Simulation summary

* GaSrBaGe (space group Amm2): PBEsol conventional cell volume 249.5 Å³, number of atoms in the cell 8